Computed values

| formula | space group | case | theory | remark | result |
|---|---|---|---|---|---|
| Pnma SnS(100) on I4/mmm BaO2(001) | - | - | r2SCAN+rVV10 | - | work of separation 0.574 J/m²; shortest distance across 1.88 Å; interface dipole -0.0502 eV |
| YbMn2SbO6 | P21/c | - | r2SCAN+U | - | energy above hull 40 meV/atom; density 6.98 g/cm³; formation energy with spin-orbit coupling -2.308 eV/atom |
| Ca4Cu2Ga3 | C2/m | - | DFT-r2SCAN | - | unscreened plasma energy of free electrons 3.49 eV; least unscreened plasma energy over polarisations 2.90 eV; lowest plasmon 11.77 eV; plasmonic quality −ε1/ε2 at 633 nm 0.81; sunlight absorbed by an opaque piece 35 %; daylight through a 10 nm film 38 % |
| HfTiAs | Pnma | - | DFT-r2SCAN | - | log moment slope with log volume 11.9; hydrostatic bulk modulus 146 GPa |
| Al2GeTe | I-42d | (211) surface | r2SCAN+rVV10 | - | surface energy 0.8 J/m2 |
| NbPt2Se3Te3 | Cm | - | r2SCAN+rVV10 | - | lattice constant a 19.11 Å; lattice constant b 3.756 Å; lattice constant c 6.303 Å; density 8.096 g/cm³; mean distance to the nearest neighbour 2.588 Å; β of the conventional cell 90.40 ° |
| cubic scandium nitride | - | - | DFT-r2SCAN | - | nearest neighbours (Sc–N) 2.25 Å |
| HfRuPtAl | I-4m2 | - | DFT-r2SCAN | - | colour CIELAB (L*) 75; colour CIELAB (a*) 2; colour CIELAB (b*) 4; colour CIELAB (C*) 4 |
| K2ZrSnSe4 | P2/m | - | r2SCAN+rVV10 | - | shear modulus 26.3 GPa; Young's modulus 64.9 GPa; Poisson ratio 0.23; density 4.51 g/cm³; hydrostatic bulk modulus 40.2 GPa; universal anisotropy index 0.81 |
| Sc2CuAg | P4/mmm | - | DFT-r2SCAN | - | mean Bader basin volume (Sc) 11.9 Å³; mean Bader basin volume (Cu) 23.1 Å³; mean Bader basin volume (Ag) 26.7 Å³ |
| rhombohedral LaAlO3 | R-3c | at 600 K | DFT-r2SCAN | - | frequency below which heat is carried (50%) 252 cm-1; frequency below which heat is carried (90%) 501 cm-1 |
| Sr2CuGe3 | Fmmm | - | DFT-r2SCAN | - | elastic constant (C11) 151 GPa; elastic constant (C12) 18.3 GPa; elastic constant (C13) 35.9 GPa; elastic constant (C22) 97.3 GPa; elastic constant (C23) 16.6 GPa; elastic constant (C33) 153 GPa |
| V5GaAl2 | I4/mmm | (100)-oriented surface, t_film = 7.3 Å | DFT-PBEsol | - | surface energy 2.1 J/m2 |
| Ti4Pd5Zn | P4/mmm | - | DFT-r2SCAN | - | states at the Fermi level per eV per atom of its element (Ti 3d) 1.21; states at the Fermi level per eV per atom of its element (Pd 4d) 0.25; states at the Fermi level per eV per atom of its element (Zn 3d) 0.006 |
| La3Au2N | Cmcm | - | DFT-r2SCAN | - | volume 26 Å³/atom |
| PbPdO2 | Imma | holes | HSE06 + SOC | - | Seebeck coefficient at 900 K (doping 1e+18 per cm³) 487 μV/K; Seebeck coefficient at 900 K (doping 1e+19 per cm³) 328 μV/K; Seebeck coefficient at 900 K (doping 1e+20 per cm³) 152 μV/K |
| YSc2MgPt2 | P-3m1 | - | DFT-r2SCAN | - | absorption of a small sphere in water (400 to 700 nm) 23 μm²/μm³; absorption of a small sphere in water (700 to 1350 nm) 5.8 μm²/μm³ |
| Sc3SnN | Pm-3m | - | DFT-r2SCAN | - | energy of formation -1.3 eV/atom |
| C4H10N2O4 | Pccn | +2% biaxial strain in the (010) plane, other dimensions held | r2SCAN+D3(BJ)-ATM | doubtful: the cell isn't fully relaxed | mean electron mass 2.75 m_e |
| Ca2ZrIr3 | P63/mmc | - | DFT-r2SCAN | - | resistivity rise at 300 K 0.34 % per K; resistivity at 77 K 22 μΩ cm; resistivity of 8nm wire along best of three axes at 300 K 75 μΩ cm; current weighted mean free path at 300 K 2.4 nm; Drude lifetime at 300 K 3.5 fs; electronic thermal conductivity by Wiedemann Franz at 300 K 7.4 W/(m K) |
| LaFeN2 | P3121 | - | DFT-r2SCAN | - | vibrational free energy (50 K) 58 meV/atom; vibrational free energy (100 K) 56 meV/atom; vibrational free energy (200 K) 45 meV/atom; vibrational free energy (298 K) 26 meV/atom; vibrational free energy (600 K) -71 meV/atom; vibrational free energy (1000 K) -255 meV/atom |
| NaGaUCl6 | P-31c | - | r2SCAN+U | - | electrons per atom (filled shells, Cl 3p) 5.4; band centre from the valence band top (filled shells, Cl 3p) -2.65 eV |
| ordered Mg0.25Cd0.5Zn0.25Te | I-4 | - | DFT-r2SCAN | - | density 5.16 g/cm³; energy above competing phases 7 meV/atom; cohesive energy 2.48 eV/atom |
| rhombohedral aluminium fluoride | - | hole-type charge carriers | PBEsol on HSE06 bands + SOC | At their thermal speed the carriers would travel less than 0.5 nm between collisions, so transport in bands, which the calculation assumes, doesn't hold | density of states mass of all valleys at 300 K 8.0 m_e; effective density of states at 300 K 56 ×10¹⁹ per cm³; modelled Seebeck coefficient at 1e18 per cm3 at 300 K 730 μV/K; modelled highest power factor at 300 K 4.8 μW/(cm K²); electronic permittivity 1.90; static permittivity 4.7 |